DFT results

Q: What does r2SCAN+rVV10 give for the (11-1) facet of BaAgAsS3 (C2/m) (outermost layer half a plane of S, subsurface As, from the bulk band edges)?
A: The surface electron affinity is 4.53 eV.

Task: estimate the r2SCAN result for the (10-1) facet of sarabauite (CaSb10O10S6) (outermost layer Sb, subsurface S, from the bulk band edges).
Answer: surface electron affinity 3.10 eV

Task: estimate the HSE06 result for the (100) facet of NaLaNiWO6 (P21/m) (outermost layer 2 O, subsurface O and Na, from the bulk band edges).
Answer: surface electron affinity 2.56 eV

Task: estimate the r2SCAN+U result for the (011) facet of barium samarium cobalt oxide BaSm2CoO5 (Immm) (outermost layer half a plane of Ba, subsurface O, from the bulk band edges) (remark: 4f levels left out).
Answer: surface electron affinity 0.52 eV

Task: estimate the HSE06 result for the (210) facet of nickel oxide NiO (Fm-3m) (outermost layer NiO, subsurface NiO, from the bulk band edges).
Answer: surface electron affinity 1.51 eV
When NiO (Fm-3m) is measured, the surface electron affinity is 1.8 eV (given as conduction band level).

Task: estimate the r2SCAN+U result for the (211) facet of cubic SrMnO3 (outermost layer half a plane of O, subsurface SrMnO, from the bulk band edges).
Answer: surface electron affinity 5.16 eV

Task: estimate the r2SCAN+rVV10 result for the (001) facet of Zn2TeSe (P-4m2) (outermost layer half a plane of Zn, subsurface Te, from the bulk band edges).
Answer: surface electron affinity 3.74 eV

Q: What does r2SCAN give for the (110) facet of tetragonal beta-Bi2O3 (outermost layer O, subsurface Bi, from the bulk band edges)?
A: The surface electron affinity is 3.41 eV.

Task: estimate the HSE06 result for the (112) facet of Sr5Sb3F (I4/mcm) (outermost layer Sb, subsurface Sr, from the bulk band edges).
Answer: surface electron affinity 2.44 eV

Task: estimate the HSE06 result for the (13-1) facet of Ag2Mg2SeO6 (C2/m) (outermost layer O, subsurface 2 O, from the bulk band edges).
Answer: surface electron affinity 4.13 eV

Q: What does PBEsol give for the (010) surface of Cd3O2S (Cc) (5.7 Å film)?
A: The surface electron affinity is 4.58 eV.

Q: What does TASK give for the (001) facet of lead tin sulfide Pb2SnS3 (Immm) (18.6 Å thin film)?
A: The surface electron affinity is 2.84 eV.